First-principles data

## NbMoS2Se2 (space group P3m1)
GFN1-xTB (tight binding) results
remark: doubtful: it relaxed to a cell whose proportions differ from the given one's by over 8%
unit cell volume (12 atoms): 210.9 Å³
volume per atom: 17.57 Å³

## AgTiCl6 (space group P-1)
r2SCAN+U+rVV10 results
unit cell volume: 391.2 Å³
number of atoms in the cell: 16
volume per atom: 24.45 Å³